First-principles data

When Ti2Zn2Al (space group Cmmm) is calculated with r²SCAN, the real dielectric function ε_1(633 nm) is 0.11 and the imaginary part of the dielectric function at 633 nm is 19. When La5IrGa2 (space group Pbam) is calculated with r²SCAN, the worst-axis ρ_0λ is 34.2 ×10⁻¹⁶ Ω m². When L10 NbIr is calculated with OFR2, the elastic constant C33 is 471 GPa, the elastic constant C44 is 137 GPa and the elastic constant C66 is 49.3 GPa. We ran r²SCAN+rVV10 on P31c Ge3N4(10-10) on F-43m InP(110) and found that its work of separation per unit area is 1.65 J m⁻², its shortest distance across the interface is 1.72 angstrom and its interface dipole Δ is -0.54 eV.